First-principles data

AlMg2Si2 [Immm, no. 71]
functional: r2SCAN
unit-cell edge length a: 3.957 angstrom
cell parameter along the b axis: 5.546 angstrom
c-axis length: 8.178 angstrom
ρ_calc: 2.438 g/cm3
average nearest-neighbor distance: 2.575 angstrom
minimum distance from Al to its nearest neighbors: 2.551 angstrom

ordered Hf0.5Ti0.5Au [P4mm, no. 99]
functional: r2SCAN
calculated energy gap: 0.00 eV